| Formula | Symmetry | System | Method | Remark | Result |
|---|---|---|---|---|---|
| orthorhombic Ge<sub>7</sub>C | Pmm2 | - | GFN1-xTB (tight binding) | - | volume 21.1 Å³/atom |
| cubic Sn<sub>3</sub>Eu | Pm-3m | - | r2SCAN | metallic, and in good metals electrons carry most of the heat | bulk over shear modulus 1.67; longitudinal sound speed 3.42 km/s; transverse sound speed 1.98 km/s; mean sound speed 2.19 km/s; Debye temperature 218 K; minimum lattice thermal conductivity 0.46 W/(m K) |
| orthorhombic Pd<sub>2</sub>B | Pnnm | -3.6% biaxial strain parallel to (100) | HSE06 | without LO-TO splitting | highest zone-center phonon 621 cm-1 |
| 1T-ZrS<sub>2</sub> | P-3m1 | - | r2SCAN | - | shear modulus 20 GPa; Young's modulus 47 GPa |
| tetragonal Rh<sub>3</sub>Pt | P4/mmm | - | r2SCAN | - | density of states within about 0.2 eV of the Fermi level 1.299 states/eV per atom; mean Fermi velocity 4.269 10⁵ m/s; Drude plasma energy (mean over directions) 8.277 eV; Drude plasma energy (in the basal plane) 8.555 eV; Drude plasma energy (along c) 7.691 eV; resistivity times mean free path, ρλ (mean over directions) 4.149 10⁻¹⁶ Ω m² |
| orthorhombic ZnHfSi | Pnma | - | r2SCAN | - | reflectance (450 nm) 48 %; reflectance (550 nm) 52 %; reflectance (633 nm) 54 %; reflectance (650 nm) 54 % |
| C18H12N2S2 | C2 | - | r²SCAN+rVV10 | - | electron mass (along b) 2.2 m_e; electron mass (at 5° from the normal to the ab plane) 4.9 m_e; electron mass (at 5° from a) 19 m_e |
| hexagonal Sr<sub>6</sub>SiSn<sub>2</sub> | P-62m | - | HSE06 | doubtful: it includes the strain energy of another functional's geometry | formation energy -0.55 eV/atom |
| orthorhombic Zn<sub>2</sub>Au<sub>10</sub>La | Fmmm | - | r2SCAN | - | unscreened plasma energy of free electrons 4.33 eV; least unscreened plasma energy over polarisations 3.97 eV; plasmonic quality −ε1/ε2 at 633 nm 1.0; sunlight absorbed by an opaque piece 30 %; daylight through a 10 nm film 31 %; width of hyperbolic range 0.00 eV |
| monoclinic PdNi<sub>5</sub>Te<sub>12</sub> | C2/m | - | r²SCAN+rVV10 | - | field gradient Vzz (Pd) 1.97 ×10²¹ V/m²; field gradient's asymmetry (Pd) 0.10; quadrupole coupling size (Pd) 31.4 MHz; highest NQR line (Pd) 9.39 MHz |
| hexagonal Hf<sub>2</sub>CSb | P6<sub>3</sub>/mmc | - | r2SCAN | - | volume 17.3 Å³/atom |
| rhombohedral Sr<sub>2</sub>NCl | R-3m | - | r2SCAN | - | vibrational free energy (50 K) 33 meV/atom; vibrational free energy (100 K) 30 meV/atom; vibrational free energy (200 K) 12 meV/atom; vibrational free energy (298 K) -17 meV/atom; vibrational free energy (600 K) -147 meV/atom; vibrational free energy (1000 K) -379 meV/atom |
| cubic AlNbMn<sub>2</sub>(111) slab | Fm-3m | - | r2SCAN | - | surface energy 2.17 J/m2 |
| La7Sb | Fm-3m | - | r2SCAN | - | plasma frequency 3.06 eV; rms Fermi velocity 3.84 ×10⁵ m/s; resistivity times mean free path 21.6 ×10⁻¹⁶ Ω m² |
| triclinic U<sub>2</sub>Ca<sub>2</sub>O<sub>7</sub> | P-1 | - | r²SCAN+U | - | formation energy -3.56 eV/atom |
| trigonal In<sub>2</sub>BaGe<sub>2</sub> | P-3m1 | - | r2SCAN | - | colour CIELAB (L*) 75; colour CIELAB (a*) -1; colour CIELAB (b*) -6; colour CIELAB (C*) 6 |